Simulation summary

Crystal & Space group & System & Method & Result \\
\hline
Cs2Cu2F7 & C2/m & - & DFT (r2SCAN) & cell volume per atom 17.1 A^3/atom \\
Ag$_{4}$Ca$_{4}$Sr$_{3}$ & No. 71 & - & DFT (r2SCAN) & compression modulus 27 GPa \\
CuCo$_{2}$O$_{4}$H & No. 11 & nonmagnetic calculation & r²SCAN+U & cell volume per atom 8.8 A^3/atom \\
tetragonal GeO$_{2}$ (110)/AlInAs$_{2}$ (100) [zincblende (110)] & - & - & r²SCAN+rVV10 with HSE06 band edges & valence-band offset (GeO$_{2}$ minus AlInAs$_{2}$) -2.68 eV; conduction-band offset (GeO$_{2}$ minus AlInAs$_{2}$) -0.32 eV \\
Sn$_{2}$AlGaSr$_{3}$ & No. 44 & - & DFT (r2SCAN) & ε$_{2}$ at 0.5 eV excluding the intraband (Drude) term 2.8; ε$_{2}$ at 0.75 eV excluding the intraband (Drude) term 4.0; ε$_{2}$ at 1 eV excluding the intraband (Drude) term 10; ε$_{2}$ at 1.25 eV excluding the intraband (Drude) term 10; ε$_{2}$ at 1.5 eV excluding the intraband (Drude) term 11; ε$_{2}$ at 2 eV excluding the intraband (Drude) term 15 \\
Y3InS6 & Cmc21 & -2.25% uniaxial strain along [100] & hybrid DFT (HSE06) & lattice parameter a 10.44 Å; cell parameter along the b axis 13.44 Å; length of lattice vector c 6.608 Å; theoretical density 4.110 g/cm^3; average nearest-neighbour interatomic distance 2.568 Å; shortest S–X distance (X in the first shell) 2.422 Å \\
U$_{2}$CeNa$_{3}$N$_{6}$ & No. 12 & - & DFT (r2SCAN) & conduction-band density-of-states effective mass 7.6 m_e; N$_{c}$ at 300 K 5.2e+20 cm⁻³; energy distance to the next-lowest conduction band with the same spin orientation 0.00 eV; hole effective mass 31 m_e; hole density-of-states effective mass 13 m_e; VB effective density of states at 300 K 1.2e+21 cm⁻³ \\
PtNi$_{2}$Ag$_{3}$O$_{6}$ & No. 12 & - & hybrid DFT (HSE06) & calculated electronic band gap 0.00 eV \\
Na3Cu2H6 & I4/mmm & - & DFT (r2SCAN) & enthalpy of formation -0.14 eV atom⁻¹ \\
Al$_{3}$PtRu$_{2}$ & No. 65 & under an applied pressure of 4.5 GPa & DFT-PBEsol & density of states within about 0.2 eV of the Fermi energy 0.266 states/eV per atom \\
ZrGeO$_{4}$ (103)/hexagonal BN (0001) & - & - & r²SCAN+rVV10 with HSE06 band edges & valence-band offset (ZrGeO$_{4}$ minus BN) -1.62 eV; conduction-band offset (ZrGeO$_{4}$ minus BN) -1.31 eV \\
Ni$_{7}$PdPtRu$_{3}$ & No. 69 & constrained to the Fe$_{3}$PtPdNi$_{7}$ lattice & DFT-PBEsol & average nearest-neighbour interatomic distance 2.496 Å; mean distance between the ruthenium site and the 12 closest atoms 2.532 Å \\
TaNi2Ge3 & P4/mmm & - & PBEsol+DMFT & largest lasting magnetic moment of any d shell in the paramagnetic regime 0.038 μ_B; largest instantaneous d-shell magnetic moment 0.964 μ_B; quasiparticle mass enhancement 1.102 \\
MgCaGe & No. 62 & - & DFT (r2SCAN) & elastic modulus c$_{44}$ 50.6 GPa; elastic modulus c$_{55}$ 40.8 GPa; elastic modulus c$_{66}$ 44.1 GPa \\
ZnMn$_{2}$P$_{2}$O$_{8}$ & No. 15 & - & r²SCAN+U & cell volume per atom 11.6 A^3/atom \\
C$_{10}$H$_{6}$CuN$_{6}$O$_{8}$ & No. 2 & - & r²SCAN+rVV10 & elastic modulus c$_{11}$ 25.1 GPa; elastic modulus c$_{12}$ 14.6 GPa; elastic modulus c$_{13}$ 14.5 GPa; elastic modulus c$_{22}$ 56.0 GPa; elastic modulus c$_{23}$ 10.8 GPa; elastic modulus c$_{33}$ 45.5 GPa \\